r²SCAN run on ZrNbRu2 (P4/mmm) finished: unit cell volume (4 atoms) = 66.08 Å³, volume per atom = 16.52 Å³
r²SCAN run on Ta4VC5 (I4/mmm) finished: conventional cell volume = 216.2 Å³, number of atoms in the cell = 20
PBEsol run on In5As2Sb3 (R-3m) finished: unit cell volume (hexagonal axes) = 765.5 Å³, number of atoms in the cell = 30
PET-OMAD-S (machine-learned potential) run on GaAl2N3 (P3m1) finished: volume of the conventional unit cell (6 atoms) = 64.74 Å³, volume per atom = 10.79 Å³